Calculated properties

r2SCAN+rVV10 predicts that Pm-3m YZn(100) on Pnma SrSnO3(010) has a closest atomic contact across the interface of 2.10 Å and a dipole-induced potential shift at the interface of -0.19 eV.

r2SCAN+U+rVV10 gives monoclinic K2TlCrCl6 (#14) a theoretical Eg (direct) of 2.55 eV and a bandgap calculated with spin–orbit coupling (SOC) of 2.49 eV.

r²SCAN gives monoclinic Sc5O7 (#12) a magnetic moment of 0.00 μB/atom.

r2SCAN+rVV10 shifted to the HSE06 gap gives Au2O(SeO3)2 (Pba2) a zero-frequency electronic refractive index of 2.20, an optical permittivity ε_opt of 4.84, a 589 nm refractive index of 2.29, a Δn(λ → ∞) of 0.242, an optical birefringence at 589 nm of 0.277 and an Abbe no. of 17.